Simulation summary

Fe1 Ge1 Sc1 (space group Pnma) by r²SCAN -> N(E_F) 0.63 per eV per atom
Ca1 Pd5 Sb3 (space group Cmcm) by r²SCAN -> N(E_F) 0.40 per eV per atom
ZnGa (space group P4/mmm) by r²SCAN -> N(E_F) 0.31 per eV per atom
K1 O25 P6 Si2 Ti3 (space group P-31c) by r2SCAN+U -> N(E_F) 0.28 per eV per atom
TaS3 (space group P21/m) by r2SCAN+rVV10 -> N(E_F) 0.23 per eV per atom
Ir1 La1 O6 Sr2 (space group R-3) by r²SCAN -> N(E_F) 0.17 per eV per atom
Cs2PaNpSe6 (space group Fm-3m) by r2SCAN+rVV10 -> N(E_F) 0.63 per eV per atom
ordered TiGa0.5Al2.5 (space group Pbam) by r²SCAN -> N(E_F) 0.54 per eV per atom
In2 La1 Ni4 Y1 (space group Pmm2) by r²SCAN -> N(E_F) 0.47 per eV per atom
Al2 Cu2 Ga1 Sr1 (space group Cmcm) by r²SCAN -> N(E_F) 0.17 per eV per atom
Ge1 Mn1 Se5 Sr2 (space group Cmc21) by r2SCAN+rVV10 -> N(E_F) 0.098 per eV per atom
Mn1 V2 W1 (space group P4/mmm) by r²SCAN -> N(E_F) 0.42 per eV per atom